Computed values

## Li2ZnIn2Se4S in Cm
PET-OMat-S (machine-learned potential) results
VRH shear modulus G: 16.93 GPa
E$_{VRH}$: 43.91 GPa
polycrystalline Poisson's ratio ν (Hill average): 0.297
polycrystalline longitudinal sound velocity: 3.702 km s⁻¹
polycrystalline transverse sound velocity: 1.989 km s⁻¹
Debye temperature from elastic wave velocities: 224.7 K

## BaInO$_6$I in P312, trigonal
GAM results
VRH shear modulus G: 34.17 GPa
E$_{VRH}$: 89.30 GPa
elastic tensor component C$_{11}$: 161.9 GPa
elastic tensor component C$_{12}$: 81.49 GPa
elastic tensor component C$_{13}$: 41.86 GPa

## titanium platinum silicide TiPtSi$_2$ in Pmmm, orthorhombic
PET-MAD-S 1.6 (machine-learned potential) results
remark: doubtful: it relaxed to a cell whose proportions differ from the given one's by over 8%
VRH shear modulus G: 52.78 GPa
E$_{VRH}$: 143.3 GPa
elastic tensor component C$_{11}$: 218.7 GPa
elastic tensor component C$_{12}$: 139.7 GPa
elastic tensor component C$_{13}$: 128.9 GPa
elastic tensor component C$_{33}$: 275.7 GPa

## Ta5W4 in P-3m1
PET-OMat-S (machine-learned potential) results
VRH shear modulus G: 64.71 GPa
E$_{VRH}$: 177.4 GPa
elastic tensor component C$_{11}$: 310.0 GPa
elastic tensor component C$_{12}$: 184.2 GPa
elastic tensor component C$_{13}$: 187.1 GPa
elastic tensor component C$_{33}$: 319.7 GPa

## Sr$_2$AuSbO$_6$ in C2/m, monoclinic
DFT (r2SCAN) results
VRH shear modulus G: 41.95 GPa
E$_{VRH}$: 112.8 GPa
polycrystalline Poisson's ratio ν (Hill average): 0.344
polycrystalline longitudinal sound velocity: 5.076 km s⁻¹
polycrystalline transverse sound velocity: 2.475 km s⁻¹
Debye temperature from elastic wave velocities: 341.0 K

## barium strontium antimonide Ba$_2$SrSb$_2$ in P$\bar{3}$m1, trigonal
PET-OMat-S (machine-learned potential) results
VRH shear modulus G: 10.35 GPa
E$_{VRH}$: 27.36 GPa
elastic tensor component C$_{11}$: 41.17 GPa
elastic tensor component C$_{12}$: 23.23 GPa
elastic tensor component C$_{13}$: 17.30 GPa
elastic tensor component C$_{33}$: 34.58 GPa

## YNi$_2$SiP in I4mm, tetragonal
MACE-MPA-0 (machine-learned potential) results
VRH shear modulus G: 72.02 GPa
E$_{VRH}$: 182.3 GPa
elastic tensor component C$_{11}$: 234.0 GPa
elastic tensor component C$_{12}$: 55.10 GPa
elastic tensor component C$_{13}$: 94.89 GPa
elastic tensor component C$_{33}$: 211.2 GPa

## cadmium mercury ruthenium phosphide CdHgRu$_4$P$_2$ in Amm2, orthorhombic, 1 + 1 superlattice
PET-OMat-S (machine-learned potential) results
VRH shear modulus G: 42.55 GPa
E$_{VRH}$: 115.9 GPa
ω$_{max}$(Γ) of the simulation cell: 459.6 1/cm
polycrystalline Poisson's ratio ν (Hill average): 0.362
polycrystalline longitudinal sound velocity: 4.369 km s⁻¹
polycrystalline transverse sound velocity: 2.033 km s⁻¹

## Pt-Au-Ni-Ga compound PtAuNiGa in P4/nmm, tetragonal, 1 + 1 superlattice
SevenNet-l3i5 (machine-learned potential) results
VRH shear modulus G: 34.79 GPa
E$_{VRH}$: 97.35 GPa
polycrystalline Poisson's ratio ν (Hill average): 0.399
polycrystalline longitudinal sound velocity: 3.809 km s⁻¹
polycrystalline transverse sound velocity: 1.562 km s⁻¹
Debye temperature from elastic wave velocities: 212.7 K

## AlGaPBi in Cc, monoclinic
PET-MAD-S 1.6 (machine-learned potential) results
VRH shear modulus G: 34.09 GPa
E$_{VRH}$: 85.61 GPa
ω$_{max}$(Γ) of the simulation cell: 407.6 1/cm
energy relative to the composition-weighted average of Al$_2$PBi and Ga$_2$PBi in their I$\bar{4}$2d forms: 1.852 meV atom⁻¹
polycrystalline Poisson's ratio ν (Hill average): 0.256
polycrystalline longitudinal sound velocity: 4.354 km s⁻¹

## tantalum titanium carbide TaTi$_3$C$_2$ in P$\bar{3}$m1, trigonal
MACE-MPA-0 (machine-learned potential) results
VRH shear modulus G: 61.15 GPa
E$_{VRH}$: 163.3 GPa
elastic tensor component C$_{11}$: 339.7 GPa
elastic tensor component C$_{12}$: 93.29 GPa
elastic tensor component C$_{13}$: 83.01 GPa
elastic tensor component C$_{33}$: 296.1 GPa

## CsRbHg3Sn2S8 in P1
MACE-MPA-0 (machine-learned potential) results
remark: doubtful: it relaxed to a cell whose proportions differ from the given one's by over 8%
VRH shear modulus G: 3.92 GPa
E$_{VRH}$: 10.17 GPa
ω$_{max}$(Γ) of the simulation cell: 339.7 1/cm
polycrystalline Poisson's ratio ν (Hill average): 0.297
polycrystalline longitudinal sound velocity: 1.761 km s⁻¹
polycrystalline transverse sound velocity: 0.946 km s⁻¹